r²SCAN+U+rVV10 run on BiCuF₆ (space group #12) finished: formation energy per atom = -2.04 eV/atom
DFT (PBEsol) run on Zr₂PdNiSi₄ (space group #6) finished: formation energy per atom = -0.54 eV/atom
optPBE-vdW run on CdHg₂ZnTe₄ (space group #160) (remark: doubtful: it includes the strain energy of another functional's geometry) finished: formation energy per atom = -0.09 eV/atom
DFT (PBEsol) run on Ca6SeTeS4 (space group C2) finished: formation energy per atom = -2.07 eV/atom